[r2SCAN] AlPt4Y2Si3(101) surface in P-4m2, no. 115: surface energy per unit area = 1.57 J/m²
[r2SCAN] CrZrP in P4/nmm, no. 129: d ln μ/d ln V of the magnetic moment μ = 1.80, hydrostatic bulk modulus = 141 GPa
[r2SCAN] Pd2AuZn4 in I4/mmm: resistivity–mean free path product along the worst axis = 18.7 ×10⁻¹⁶ Ω m²
[r2SCAN] RhCa2O3 in Immm, no. 71: intraband plasma frequency = 3.05 eV, rms band velocity at the Fermi level = 5.47 ×10⁵ m/s, λ × ρ0 = 30.0 ×10⁻¹⁶ Ω m², minimum plasma frequency = 0.11 eV, maximum plasma frequency = 4.44 eV, resistivity scaling figure of merit ρλ for the best axis = 13.6 ×10⁻¹⁶ Ω m²
[r2SCAN] TiSi on Si(110), with Ge segregated at the interface: interfacial energy γ = 1.37 J/m²
[r2SCAN] In4AlAs3Sb2 in R3m, -0.75% biaxial strain in the (0001) plane: strain perpendicular to the (0001) plane = 0.429 %
[HSE06] Ni0.667Cu0.333Nb2O6 in Pbcn, no. 60, randomly mixed alloy (remark: The cell didn't keep the structure that is given, since the atoms of one kind of site moved 0.08 Å together, so its values are those of a distorted form): calculated E_gap = 3.43 eV
[r2SCAN] rock-salt GaTe(100) surface in Fm-3m, no. 225, terminated by GaTe over GaTe: perpendicular relaxation of the outermost gallium atoms away from the slab's central plane = -0.02 Å, perpendicular relaxation of the outermost tellurium atoms away from the slab's central plane = 0.35 Å